First-principles data

crystal  space group  method  remark  enthalpy of mixing ΔH_mix from the Pnma end members VFeP and TaFeP [meV per atom]
TaV3Fe4P4  Pm  MS1  doubtful: it includes the strain energy of another functional's geometry  4.545